| crystal | space group | functional | lattice vibrational entropy at 50 K [J/(mol K)] | lattice vibrational entropy at 100 K [J/(mol K)] | lattice vibrational entropy at 200 K [J/(mol K)] | lattice vibrational entropy at 298 K [J/(mol K)] | lattice vibrational entropy at 600 K [J/(mol K)] | lattice vibrational entropy at 1000 K [J/(mol K)] |
|---|---|---|---|---|---|---|---|---|
| Gd$_2$TeS$_2$ | P-3m1 | r2SCAN+rVV10 | 27.0 | 72.0 | 140.0 | 185.5 | 270.0 | 333.0 |